Simulation summary

tetragonal Al2 Au1 Fe1 Ir2 Ti2 (P4̄m2) by r2SCAN → enthalpy of formation -0.72 eV/atom
hexagonal Pt2 Sb1 Te2 (P6₃/mmc) by r2SCAN+D4 → enthalpy of formation -0.42 eV/atom